compound	space group	functional	result
monoclinic Mg16AgZn12 intermetallic	Cm	r2SCAN meta-GGA	4d-projected electron count per Ag site in the occupied bands 9.9; occupied Ag 4d band center relative to the Fermi level -5.55 eV; 3d-projected electron count per Zn site in the occupied bands 10; occupied Zn 3d band center relative to the Fermi level -7.70 eV
orthorhombic barium aluminum selenide Ba5Al2Se8	Cmce	r2SCAN+rVV10	5p-projected electron count per Ba site in the occupied bands 6.0; barium 5p band centre (filled states only, valence band top at zero) -12.42 eV; 3p-projected electron count per Al site in the occupied bands 1.8; 4p-projected electron count per Se site in the occupied bands 5.2; selenium 4p band centre (filled states only, valence band top at zero) -1.56 eV
orthorhombic NiPdAuIn intermetallic	Pmmm	r2SCAN meta-GGA	3d-projected electron count per Ni site in the occupied bands 9.0; occupied Ni 3d band center relative to the Fermi level -1.09 eV; 4d-projected electron count per Pd site in the occupied bands 9.4; occupied Pd 4d band center relative to the Fermi level -3.09 eV; 5d-projected electron count per Au site in the occupied bands 9.6; occupied Au 5d band center relative to the Fermi level -4.88 eV
Y3Rh9Sn3P2	P-62m	r2SCAN meta-GGA	5p-projected electron count per Sn site in the occupied bands 2.7; occupied Sn 5p band center relative to the Fermi level -3.90 eV; 3p-projected electron count per P site in the occupied bands 3.4; occupied P 3p band center relative to the Fermi level -5.73 eV